Calculated properties

| formula | space group | theory | result |
|---|---|---|---|
| Mg4PdAg2In | R-3m | r2SCAN meta-GGA | width of hyperbolic range 0.00 eV; mean interband ε2 from 800 to 2500 nm 26 |
| Mn2 Ni1 Pd9 | P4/mmm, no. 123 | r2SCAN meta-GGA | mean Bader charge (Mn) 0.97 e; mean Bader charge (Ni) 0.37 e; mean Bader charge (Pd) -0.26 e |